Task: estimate the r2SCAN+rVV10 and r2SCAN result for orthorhombic strontium bismuth tantalate (Cmc2<sub>1</sub>, No. 36).
Answer: ν of the strongest IR band 605 cm-1, highest infrared intensity among the vibrational modes 2908 km/mol, sum of IR intensities 21927 km/mol and ω<sub>LO</sub>,max 950 cm-1

Q: What does r2SCAN give for rhombohedral NiTeSe<sub>2</sub> (R-3m, No. 166)?
A: The real part of the dielectric function at 633 nm is -5.5 and the absorptive part ε<sub>2</sub> of the complex permittivity for 633 nm light is 15.

Task: estimate the r2SCAN result for Ta4FeRu3 (I4/mmm).
Answer: average partial charge on tantalum by Bader partitioning 1.09 e, average partial charge on iron by Bader partitioning -0.45 e and average partial charge on ruthenium by Bader partitioning -1.31 e

Task: estimate the HSE06 result for the (100) surface of half-Heusler PtErSb (outermost layer a half layer of Pt, subsurface ErSb, from the bulk band edges) (remark: 4f levels left out).
Answer: CBM depth below vacuum 3.26 eV

Task: estimate the PET-OMAD-S (machine-learned potential) result for monoclinic Sn<sub>2</sub>Ge<sub>2</sub>PAs<sub>3</sub> (C2, No. 5) (remark: without LO-TO splitting).
Answer: highest Γ-point phonon frequency 338 cm-1

Q: What does r2SCAN with HSE06 band edges give for a Vac<sub>V</sub> center in wolframite-type indium vanadate (P2/c, No. 13) (at the allowed chemical potentials that minimize its formation energy) (remark: further charges may be stable)?
A: The formation energy for E<sub>F</sub> in the middle of the band gap is 7.15 eV.

Q: What does r2SCAN give for the (01-18) surface of HfTaCN (R-3m)?
A: The electron work function is 2.95 eV.

Q: What does r2SCAN+U+rVV10 give for monoclinic V<sub>8</sub>MgO<sub>20</sub> (Pm, No. 6)?
A: The bulk modulus is 45.2 GPa.